Computed values

1. Sr$_{2}$PdO$_{3}$ (Immm): r2SCAN + spin-orbit coupling (remark: The undoped crystal's own electrons and holes change the coefficient by 10 μV/K or more up to 10¹⁹ per cm³ at 600 K and up to 10²⁰ at 900 K, and the second set's often at heavier doping and lower temperature too. Those values, of which some even have their sign reversed, hang on the gap, and on giving electrons and holes the same relaxation time. r2SCAN usually makes a gap too narrow. HSE06 gives these bands a gap of 2.03 eV) relaxation-time-normalized electrical conductivity of the undoped crystal parallel to the c axis at room temperature 6.9e-06 ×10¹⁸ per Ω m s, relaxation-time-normalized electrical conductivity of the undoped crystal parallel to the c axis at 600 K 0.0023 ×10¹⁸ per Ω m s, relaxation-time-normalized electrical conductivity of the undoped crystal parallel to the c axis at 900 K 0.017 ×10¹⁸ per Ω m s
2. Sr2Bi2O2Te3 (C2/m): HSE06 + spin-orbit coupling σ/τ in the direction of maximum conductivity at zero doping and T = 900 K 0.12 ×10¹⁸ per Ω m s, intrinsic conductivity per relaxation time σ/τ at 600 K along the second most conductive axis 0.0028 ×10¹⁸ per Ω m s, intrinsic conductivity per relaxation time σ/τ at 900 K along the second most conductive axis 0.094 ×10¹⁸ per Ω m s
3. CdAs$_{2}$ (cadmium diarsenide) (I4$_{1}$22): r2SCAN + spin-orbit coupling (remark: The undoped crystal's own electrons and holes change the coefficient by 10 μV/K or more up to 10¹⁸ per cm³ at 600 K and up to 10¹⁹ at 900 K, and the second set's often at heavier doping and lower temperature too. Those values, of which some even have their sign reversed, hang on the gap, and on giving electrons and holes the same relaxation time. r2SCAN usually makes a gap too narrow. HSE06 gives these bands a gap of 0.93 eV) intrinsic electrical conductivity in the a direction divided by the relaxation time at room temperature 3.1e-06 ×10¹⁸ per Ω m s, intrinsic electrical conductivity in the a direction divided by the relaxation time at 600 K 0.0066 ×10¹⁸ per Ω m s, intrinsic electrical conductivity in the a direction divided by the relaxation time at 900 K 0.12 ×10¹⁸ per Ω m s, relaxation-time-normalized electrical conductivity of the undoped crystal parallel to the c axis at room temperature 1.1e-05 ×10¹⁸ per Ω m s, relaxation-time-normalized electrical conductivity of the undoped crystal parallel to the c axis at 600 K 0.020 ×10¹⁸ per Ω m s, relaxation-time-normalized electrical conductivity of the undoped crystal parallel to the c axis at 900 K 0.31 ×10¹⁸ per Ω m s
4. ZrGeTe$_{4}$ (Cmc2$_{1}$): r2SCAN + spin-orbit coupling (remark: The undoped crystal's own electrons and holes change the coefficient by 10 μV/K or more up to 10¹⁹ per cm³ at 600 K and up to 10¹⁹ at 900 K, and the second set's often at heavier doping and lower temperature too. Those values, of which some even have their sign reversed, hang on the gap, and on giving electrons and holes the same relaxation time. r2SCAN usually makes a gap too narrow. HSE06 gives these bands a gap of 0.62 eV) 300 K conductivity-to-relaxation-time ratio (undoped) 0.00081 ×10¹⁸ per Ω m s, 600 K conductivity-to-relaxation-time ratio (undoped) 0.093 ×10¹⁸ per Ω m s, 900 K conductivity-to-relaxation-time ratio (undoped) 0.60 ×10¹⁸ per Ω m s